Calculations on chalcopyrite AgGaSe$_2$ (I$\bar{4}$2d, no. 122) (at 3 GPa) with HSE yield a min. optical phonon freq. at Γ (imag. as negative) of 19.87 cm-1. Calculations on wurtzite-stannite Ag$_2$ZnSiS$_4$ with PET-OMat-S (machine-learned potential) yield a min. optical phonon freq. at Γ (imag. as negative) of 35.36 cm-1. Calculations on H$_6$O$_2$ICl (R3m, no. 160) (-3% biaxial strain in the (0001) plane) with HSE06+D3 yield a min. optical phonon freq. at Γ (imag. as negative) of 57.36 cm-1. Calculations on R-Nb2O5 (C2/m) (+2% uniaxial strain along [010]) with r²SCAN yield a min. optical phonon freq. at Γ (imag. as negative) of 125.6 cm-1, an orientationally averaged electronic relative permittivity ε$_r$,∞ of 4.735 and a long-wavelength refractive index n$_∞$ averaged over polarisation directions of 2.176. In experiments on unstrained Nb2O5 (B, C2/c), the refractive index is 2.64 (at 632.8 nm). With r²SCAN, we obtain for palmierite-type Ba3Nb2O8 (R-3m) (-3% biaxial strain in the (10-10) plane) a min. optical phonon freq. at Γ (imag. as negative) of -58.07 cm-1, an orientationally averaged electronic relative permittivity ε$_r$,∞ of 3.612 and a long-wavelength refractive index n$_∞$ averaged over polarisation directions of 1.901. Calculations on Ni2Ge (P63/mmc) with DFT-LDA yield a min. optical phonon freq. at Γ (imag. as negative) of 99.91 cm-1. With GGA-PBEsol, we obtain for ZnHgGe$_2$O$_6$ (R3, no. 146) a min. optical phonon freq. at Γ (imag. as negative) of 96.15 cm-1. With GGA-PBEsol, we obtain for Ta$_5$MoN$_6$ (P$\bar{6}$2m, no. 189) a min. optical phonon freq. at Γ (imag. as negative) of 150.7 cm-1, an ab-plane electron-phonon resistivity at 300 K of 24.95 micro-ohm cm, a c-axis ρ$_e$-ph at 300 K of 27.51 micro-ohm cm, an electron-phonon coupling strength λ of 0.296 and an electronic mean free path ℓ at 300 K of 9.958 nm. Calculations on MgSnZn$_2$O$_4$ (Imm2, no. 44) with SevenNet-0+D3(BJ) (machine-learned potential) yield a min. optical phonon freq. at Γ (imag. as negative) of -67.35 cm-1. Calculations on RuRh$_2$Pt (P4/mmm, no. 123) with GGA-PBEsol yield a min. optical phonon freq. at Γ (imag. as negative) of 105.8 cm-1, an ab-plane electron-phonon resistivity at 300 K of 6.817 micro-ohm cm, a c-axis ρ$_e$-ph at 300 K of 9.613 micro-ohm cm, an electron-phonon coupling strength λ of 0.385 and an electronic mean free path ℓ at 300 K of 7.794 nm. With GGA-PBEsol, we obtain for LiGeP$_2$ (I$\bar{4}$2d, no. 122) a min. optical phonon freq. at Γ (imag. as negative) of 34.89 cm-1. Calculations on ordered Mg$_{0.75}$Cd$_{0.25}$O (C2/m, no. 12) with MACE-MPA-0 (machine-learned potential) yield a min. optical phonon freq. at Γ (imag. as negative) of 137.6 cm-1. Calculations on V$_3$IrRh$_2$ (C2/m, no. 12) with r²SCAN yield a min. optical phonon freq. at Γ (imag. as negative) of 75.64 cm-1. Calculations on Cs$_2$LiInCl$_6$ (P$\bar{3}$m1, no. 164) (+0.75% uniaxial strain along [1-100]) with PET-OMat-S (machine-learned potential) yield a min. optical phonon freq. at Γ (imag. as negative) of 27.34 cm-1. Calculations on ScZrSnN (P-6m2) with MACE-MPA-0 (machine-learned potential) yield a min. optical phonon freq. at Γ (imag. as negative) of 60.96 cm-1. With r²SCAN, we obtain for ScAlN2 (P3m1) (-0.75% uniaxial strain along [11-20]) a min. optical phonon freq. at Γ (imag. as negative) of 207.4 cm-1, an orientation-averaged phonon thermal conductivity at 300 K of 71.97 W m-1 K-1, a κ$_L$ perpendicular to c at 300 K of 79.34 W m-1 K-1, a lattice contribution to the c-axis thermal conductivity at 300 K of 57.25 W m-1 K-1 and a directionally averaged lattice thermal conductivity at 300 K without isotope scattering of 72.01 W m-1 K-1.